Simulation summary

formula, space group, case, functional, result
monoclinic O6SbScSr2, -, "fluorine substituting for oxygen (F(O)), site multiplicity 4, Wyckoff letter e, coordinates 0.2 0.01 0.26", r²SCAN with HSE06 band edges, E(+/-) - E_VBM 4.23 eV; E_CBM - E(+/-) 1.47 eV
Ge4Li4Sm3, #71, -, r2SCAN, DOS at the Fermi level 0.23 per eV per atom